Ba3Zn3Ga2 in No. 63 | r²SCAN (remark: metallic, and in good metals electrons carry most of the heat) | bulk/shear modulus ratio 2.42 | v_l 2.84 km/s | shear-wave speed c_s 1.47 km/s | Debye sound velocity v_D 1.64 km/s | Debye temperature 159 K | theoretical minimum κ_L 0.34 W/mK
Fe2WSi in P4/mmm | r²SCAN | Fe 3d PDOS per atom integrated over occupied states 6.9 | E_F-referenced center of mass of the occupied Fe 3d partial DOS -2.63 eV | W 5d PDOS per atom integrated over occupied states 5.1 | E_F-referenced center of mass of the occupied W 5d partial DOS -3.02 eV | Si 3p PDOS per atom integrated over occupied states 3.0 | E_F-referenced center of mass of the occupied Si 3p partial DOS -5.02 eV
TaNb2As in No. 82 | r²SCAN | Ta-5d N(E_F) per eV per Ta atom 0.54 | Nb-4d N(E_F) per eV per Nb atom 0.71 | As-4s N(E_F) per eV per As atom 0.006 | As-4p N(E_F) per eV per As atom 0.064
glassy arsenic-tellurium-selenium (50 at.% As, 42 at.% Te and 8 at.% Se) | r²SCAN+rVV10 (remark: a learned potential made the glass) | specific heat capacity in the harmonic approximation at 100 K 0.193 J/(g K) | specific heat capacity in the harmonic approximation at 150 K 0.222 J/(g K) | specific heat capacity in the harmonic approximation at 200 K 0.236 J/(g K) | specific heat capacity in the harmonic approximation at 250 K 0.243 J/(g K) | specific heat capacity in the harmonic approximation at room temperature 0.246 J/(g K) | specific heat capacity in the harmonic approximation at 400 K 0.250 J/(g K)